First-principles data

GdYBi2 [R-3m, rhombohedral]; PBEsol+U (remark: another spin order may be lower); net moment per formula unit: 7.03 μB
Sc3C [R-3m]; r²SCAN; net moment per formula unit: 0.00 μB
Ba3W2O9 [C2/c, monoclinic]; HSE06; net moment per formula unit: 0.00 μB
YZn3N3 [R3m]; HSE06; net moment per formula unit: 0.00 μB
NbReSi2 [Pbam, orthorhombic]; r²SCAN; net moment per formula unit: 0.00 μB
LiVO2 [Fd-3m, cubic]; r²SCAN (remark: the magnetic order is undecided); net moment per formula unit: 0.00 μB
high-pressure rhombohedral KClO3; r²SCAN; net moment per formula unit: 0.00 μB
CaIrO3F [Pnn2, orthorhombic]; r²SCAN; net moment per formula unit: 0.00 μB